AuLa₄O₇ [C2/m]
functional: r²SCAN
cell volume V: 381.4 Å³
number of formula units Z: 2

GdCu2O4 [I41/a]
functional: GGA-PBEsol
unit cell volume (28 atoms): 306.9 Å³
volume per atom: 10.96 Å³

ordered Sc₀.₅Al₀.₅N [R-3m]
functional: AM05
conventional cell volume (hexagonal axes): 233.9 Å³
number of atoms in the cell: 24

GaTi₂B [P6₃/mmc]
functional: r²SCAN
unit cell volume: 117.9 Å³
number of formula units Z: 2
volume per atom: 14.74 Å³

Ni₃B₄ [Immm]
functional: GGA-PBE
conventional cell volume: 111.6 Å³
number of formula units Z: 2

ε-zirconium dihydride [I4/mmm]
functional: GGA-PBE
conventional cell volume (Z = 2): 55.66 Å³

WPb₂CaO₆ [P2₁/c]
functional: r2SCAN+rVV10
cell volume (Z = 2): 279.2 Å³
volume per atom: 13.96 Å³

hexagonal close-packed tin
functional: GFN1-xTB (tight binding)
unit-cell volume (2 atoms): 40.08 Å³

CaMn2Sb2 [P-3m1]
functional: GGA-PBEsol
conventional cell volume: 120.7 Å³
number of formula units Z: 1

OsZrAs [P-62m]
functional: r²SCAN
unit cell volume: 148.9 Å³
number of atoms in the cell: 9

Ca₂AsF [Pmmn]
functional: PET-MAD-S 1.6 (machine-learned potential)
unit-cell volume (8 atoms): 179.1 Å³
volume per atom: 22.38 Å³

Al₅Mo₃ [Fmm2]
functional: AM05
unit cell volume: 485.4 Å³
number of atoms in the cell: 32

CuMg4V3O12 [I-42d]
functional: HSE06
cell volume: 892.8 Å³
number of formula units Z: 4
volume per atom: 11.16 Å³

BeGeN₂ [I-42d]
functional: r²SCAN
conventional cell volume (Z = 4): 147.0 Å³

Ga₂AuPd₂ [P4/mbm]
functional: GGA-PBEsol
cell volume: 150.9 Å³
number of atoms in the cell: 10
volume per atom: 15.09 Å³

BaCaTi2O6 [P4mm]
functional: r2SCAN+rVV10
volume of the unit cell: 121.7 Å³
number of formula units Z: 1

rock-salt zirconium mononitride
functional: rSCAN
volume of the unit cell: 95.62 Å³
number of formula units Z: 4
volume per atom: 11.95 Å³

Mg₂Cd₂STe₃ [P3m1]
functional: LDA+U
cell volume (8 atoms): 240.4 Å³

NiTcSi₂ [P2₁]
functional: r²SCAN
unit cell volume: 98.80 Å³
number of formula units Z: 2
volume per atom: 12.35 Å³

GaTi₂ [P6₃/mmc]
functional: LDA
conventional cell volume (6 atoms): 90.38 Å³

Sn₂Cu₃Ni₃ [Pm]
functional: GGA-PBE
unit-cell volume (8 atoms): 109.5 Å³

OsBe₄Ge [F-43m]
functional: LDA
unit cell volume (Z = 4): 223.6 Å³
volume per atom: 9.318 Å³

SnCuPdPt [I-4m2]
functional: LDA
cell volume: 118.0 Å³
number of formula units Z: 2

AlGa₄As₂P₃ [Imm2]
functional: HISS
conventional cell volume: 419.7 Å³
number of formula units Z: 2